Calculated properties

formula, space group, system, method, remark, result
inverse Heusler Fe2CoSi (110) surface, -, 5.9 Å slab, hybrid DFT (HSE06), -, calculated bandgap 0.00 eV
BaTiV2O8, P-3m1, valence-band holes, HSE06 + spin-orbit coupling, -, thermopower S with 1e+18 carriers/cm³ at 600 K 696 uV/K; thermopower S with 1e+19 carriers/cm³ at 600 K 498 uV/K; thermopower S with 1e+20 carriers/cm³ at 600 K 301 uV/K; thermopower S with 1e+21 carriers/cm³ at 600 K 121 uV/K
Sr6RhN, C2/m, -, r²SCAN+rVV10, -, layer height h from lowest to highest nucleus 3.64 Å; d_interlayer (bulk) 6.31 Å; min. interlayer contact length 4.40 Å
Cs2K2HfSe4, C222, -, DFT-PBEsol, -, m_e* 0.48 m_e
orthorhombic perovskite ScCrO3, -, -, r²SCAN+U, -, B_0 217 GPa
NbRhZn2, Pmmn, -, DFT (r2SCAN), -, mean Nb Bader volume 14.2 Å^3; mean Rh Bader volume 18.6 Å^3; mean Zn Bader volume 13.3 Å^3
As3TeS2, P-3m1, -, r²SCAN+D3(BJ), -, mass density 5.053 g/cm³; average nearest-neighbor distance ⟨d_NN⟩ 2.611 Å; lattice parameter a 3.730 Å; length of lattice vector c 22.71 Å; mean first-shell distance at the As site 2.633 Å
CuAu-ordered GaAlN2, P-4m2, at 300 K, DFT (r2SCAN), -, phonon frequency at 50% of cumulative κ_lat (grain size 100 nm) 179 cm^-1; phonon frequency at 90% of cumulative κ_lat (grain size 100 nm) 347 cm^-1
Mg3Se2Te, P3m1, -, hybrid DFT (HSE06), -, formation energy -1.27 eV/atom
Y2Ru2Al, Immm, -, DFT (r2SCAN), -, electric field gradient V_zz at Y -8.07 ×10²¹ V/m²; η_Q(Y) 0.30; electric field gradient V_zz at Ru -11.2 ×10²¹ V/m²; η_Q(Ru) 0.35; abs(C_Q) for Ru 125 MHz; maximum ruthenium nuclear quadrupole resonance (NQR) frequency 36.7 MHz
RbMnGaF6, P312, -, r²SCAN + spin-orbit coupling, -, μ₀M_spin 0.38 T
chiolite Na5Al3F14, -, -, DFT (r2SCAN), -, electron DOS effective mass 0.57 m_e; effective conduction band density of states (300 K) 1.1e+19 cm⁻³; energy offset of the second conduction band from the first 1.49 eV; hole effective mass 11 m_e; hole density-of-states effective mass 17 m_e; N_V (300 K) 1.7e+21 cm⁻³
chalcopyrite BeSiAs2 (100) surface, -, -, DFT (r2SCAN), -, surface energy σ 1.11 J/m2
CoNi2Al3, P4/mmm, -, DFT (r2SCAN), -, mean net atomic charge of Co from Bader analysis -2.11 e; mean net atomic charge of Ni from Bader analysis -1.83 e; mean net atomic charge of Al from Bader analysis 1.92 e
delafossite CuInO2, -, electrons as charge carriers, r²SCAN + spin-orbit coupling, "The undoped crystal's own electrons and holes change the coefficient by 10 μV/K or more up to 10¹⁸ per cm³ at 600 K and up to 10¹⁹ at 900 K, and the second set's often at heavier doping and lower temperature too. Those values hang on the gap, and on giving electrons and holes the same relaxation time. r2SCAN usually makes a gap too narrow. HSE06 gives these bands a gap of 1.68 eV", peak τ-scaled power factor σS²/τ at 300 K 3.0 ×10¹⁰ W/(m K² s); peak τ-scaled power factor σS²/τ at 600 K 8.4 ×10¹⁰ W/(m K² s); peak τ-scaled power factor σS²/τ at 900 K 15 ×10¹⁰ W/(m K² s)
Fr2NaPmCl6, Fm-3m, -, r²SCAN+rVV10, 4f levels left out, energy above the ground-state hull 0.0 meV/atom; mass density 4.33 g/cm³; formation energy per atom including spin-orbit coupling -2.492 eV/atom
HI2O5F, P1, -, r²SCAN+rVV10, -, net spin moment 0.00 Bohr magnetons per atom
Ba6Ge2O, P21/c, "Cl on the O site, 1 in every 4 substituted", hybrid DFT (HSE06), doubtful, calculated largest energy gap near the Fermi level 0.370 eV; calculated highest occupied to lowest unoccupied eigenvalue gap 0.370 eV
KLiSe, P4/nmm, -, hybrid DFT (HSE06), -, calculated direct gap E_g^dir 3.55 eV; calculated band gap in the presence of spin-orbit coupling 3.41 eV; calculated SOC-corrected minimum direct gap 3.42 eV
Rb2Mg3HgF12, R-3m, -, DFT (r2SCAN), -, Rb 4p electron count per atom (filled states) 6.0; DOS-weighted average of E − E_VBM over occupied Rb 4p states -7.55 eV; Hg 5d electron count per atom (filled states) 9.3; DOS-weighted average of E − E_VBM over occupied Hg 5d states -5.94 eV; F 2p electron count per atom (filled states) 5.7; DOS-weighted average of E − E_VBM over occupied F 2p states -1.76 eV
YZnAsO, R-3m, -, DFT-PBEsol, -, lowest Γ-point phonon frequency excluding acoustic modes (imaginary reported as negative) 65.42 cm^-1
Ba2CuGa4Ge3, P-4m2, -, DFT (r2SCAN), -, ω_p 3.41 eV; rms band velocity at the Fermi level 5.34 ×10⁵ m/s; resistivity–mean free path product (ρλ) 27.9 ×10⁻¹⁶ Ω m²; minimum plasma energy ħω_p 1.32 eV; ħω_p (max) 4.07 eV; product of resistivity and electron mean free path along the most favourable axis 20.6 ×10⁻¹⁶ Ω m²
La2Pt6PdB, R-3m, "Ga on the Pt site, 1 in every 24 substituted", r²SCAN-L, -, electronic density of states near the Fermi level (within about 0.4 eV) 0.459 states/eV per atom
LiCa2SiN3, P21/c, -, DFT (r2SCAN), -, calculated direct gap E_g^dir 3.33 eV